Simulation summary

When SrMoF5 (space group No. 15) is calculated with r²SCAN+U, the E_hull is 25 meV/atom and the density ρ is 3.76 g/cm3.
We ran r²SCAN+rVV10 on Pt(111)/paratellurite-structured TeO2(100) and found that its interfacial spacing d is 1.95 Å.
We ran DFT-r2SCAN on Sr2Pt4Sb3As (space group No. 115) and found that its formation energy per atom is -0.8 eV atom⁻¹.
We ran r²SCAN's bands fitted to HSE06's (with spin-orbit coupling) on ZnSb2 (space group P41212) (temperature: 900, bands: hse06, carriers: electrons, doping: 19) and found that its energy gap Eg of the band structure used, at the HSE06+SOC level is 1.29 eV.
We ran DFT-PBEsol on Mn6ZnGaSn4 (space group No. 191) and found that its lowest q = 0 optical phonon frequency ν_opt (minus sign if imaginary) is 66.00 cm⁻¹.
We ran r²SCAN+rVV10 on Eu3PbN (space group No. 221) and found that its ωp is 1.92 eV, its rms electron group velocity at EF is 1.39 ×10⁵ m/s, its bulk resistivity × electron mean free path is 24.4 ×10⁻¹⁶ Ω m² and its spin polarization P of the electric current is 17 %.
When ScAu5 (space group No. 12) is calculated with DFT-r2SCAN, the ε2^inter(0.5 eV) is 69, the ε2^inter(0.75 eV) is 54, the ε2^inter(1 eV) is 38, the ε2^inter(1.25 eV) is 23, the ε2^inter(1.5 eV) is 16 and the ε2^inter(2 eV) is 13.
We ran r²SCAN+rVV10 shifted to the HSE06 gap on BiTeI (space group No. 156) and found that its real part of the refractive index at 589 nm with the electric field perpendicular to c is 4.61 and its n (E ∥ c, λ = 589 nm) is 3.91.
When Mg5Al9 (space group R-3m) is calculated with DFT-PBEsol, the D(E) averaged from about 0.4 eV below to about 0.4 eV above EF is 0.417 states/eV per atom.
When MoWCo3Pt4 (space group Cm) is calculated with DFT (LDA), the D(E) averaged from about 0.4 eV below to about 0.4 eV above EF is 0.986 states/eV per atom, the degree of spin polarisation around EF is -29.92 % and the highest spin magnetic moment among all atomic sites is 0.957 μB.
When HNiOF (space group No. 160) (noncollinear tetrahedral spin configuration) is calculated with AM05, the highest spin magnetic moment among all atomic sites is 1.519 μB and the magnetic energy difference E − E(FM start) is 17.16 meV per Ni atom.
When CSi9 (space group No. 82) is calculated with PET-OMAD-S (machine-learned potential), the lowest q = 0 optical phonon frequency ν_opt (minus sign if imaginary) is 171.7 cm⁻¹, the directionally averaged lattice thermal conductivity κL at room temperature is 58.03 W/m-K, the in-plane (⊥ c) lattice thermal conductivity at room temperature is 58.56 W/m-K, the c-axis component of the lattice thermal conductivity tensor at room temperature is 56.97 W/m-K and the mean κ_lat of the monoisotopic crystal at room temperature is 59.82 W/m-K.